Compound, Space group, Functional, Remark, Result
Al₃LuLa₂O₉, Cmmm, DFT (PBE), -, unit-cell volume (30 atoms) 319.7 Å³; volume per atom 10.66 Å³
NbZrTa₄C₂N₄, Cm, HSE06 hybrid DFT, -, unit-cell volume 284.4 Å³; number of atoms in the cell 24
Sn₂Ag, I4/mmm, r2SCAN meta-GGA, -, unit-cell volume (Z = 2) 142.2 Å³
Y4Pt4Sn3Ge, P-43m, MACE-MPA-0 (machine-learned potential), -, unit-cell volume (12 atoms) 293.7 Å³
Al₄HgAs₄Se, R3m, DFT (PBEsol), -, unit-cell volume (hexagonal axes) 714.1 Å³; number of atoms in the cell 30; volume per atom 23.80 Å³
PtRuYGe₂, I4̄m2, r2SCAN meta-GGA, -, unit-cell volume (10 atoms) 177.0 Å³
L21 InTiPd₂, -, SCAN, -, unit-cell volume 258.9 Å³; number of atoms in the cell 16; volume per atom 16.18 Å³
ReSiN2, R-3m, r2SCAN meta-GGA, -, unit-cell volume (hexagonal axes) 262.3 Å³; number of formula units Z 6
rocksalt SnTe, -, HISS+SOC, -, unit-cell volume (Z = 4) 254.3 Å³
AlB3PNAs2, Cm, r2SCAN meta-GGA, -, unit-cell volume 204.7 Å³; number of formula units Z 2
W₃Ge₂Si₄, Cm, DFT-LDA, -, unit-cell volume (18 atoms) 246.3 Å³; volume per atom 13.68 Å³
Sc2SnSeS3, Cm, HSE06 hybrid DFT, -, unit-cell volume (Z = 2) 346.1 Å³; volume per atom 24.72 Å³
V₃S₂, I4/mmm, optB88-vdW, -, unit-cell volume (Z = 2) 150.4 Å³
NaKCoF4, I4mm, DFT (PBEsol), -, unit-cell volume 197.4 Å³; number of formula units Z 2
CdCu₂SiTe₄, Ama2, r2SCAN meta-GGA, -, unit-cell volume (Z = 4) 899.7 Å³
TiPbO₃, Imma, DFT (PBEsol), -, unit-cell volume 261.1 Å³; number of formula units Z 4; volume per atom 13.05 Å³
Nb8Cr, I4/mmm, r2SCAN meta-GGA, -, unit-cell volume 311.3 Å³; number of atoms in the cell 18
Dy12Mn2Co3Pb, Immm, DFT (PBE), -, unit-cell volume (36 atoms) 885.2 Å³
Na3NbSe2Te2, Fmm2, r²SCAN+rVV10+SOC, -, unit-cell volume (32 atoms) 916.2 Å³
La3YRu2, C2/m, r2SCAN meta-GGA, -, unit-cell volume (24 atoms) 691.0 Å³; volume per atom 28.79 Å³
Rb2LiAgThO4, Cm, r²SCAN+D4, -, unit-cell volume 314.9 Å³; number of atoms in the cell 18
Ga5Al3TeSe7, P3m1, HSE06+D3(BJ), -, unit-cell volume 388.7 Å³; number of formula units Z 1
Sn₂Pb₃S₇, I4/mmm, PET-OMat-S (machine-learned potential), -, unit-cell volume (Z = 2) 607.6 Å³; volume per atom 25.32 Å³
W₄Se₅STe₂, P1, HSE06+D3(BJ), -, unit-cell volume 238.0 Å³; number of atoms in the cell 12
TaSi2, Cmcm, r²SCAN+D3(BJ), -, unit-cell volume (Z = 4) 176.1 Å³
YLaO₃, Pnma, DFT-LDA, -, unit-cell volume (Z = 4) 291.9 Å³
Li₂IrAl, I4/mmm, PET-OMat-S (machine-learned potential), -, unit-cell volume (Z = 2) 111.5 Å³; volume per atom 13.94 Å³
NbZr₆Y₅N₁₂, P4/mmm, DFT (PBEsol), -, unit-cell volume (Z = 1) 303.8 Å³
Ca₅Ba, P4/mmm, r2SCAN meta-GGA, -, unit-cell volume (6 atoms) 279.7 Å³; volume per atom 46.61 Å³
Ca2TaO4, Cmce, r2SCAN meta-GGA, -, unit-cell volume (28 atoms) 372.9 Å³
Mo₂SbP, Pmn2₁, AM05, -, unit-cell volume 131.7 Å³; number of formula units Z 2
AlNa₂F₅, C2/m, DFT (PBEsol), doubtful: it relaxed to a cell whose proportions differ from the given one's by over 8%, unit-cell volume (16 atoms) 197.3 Å³; volume per atom 12.33 Å³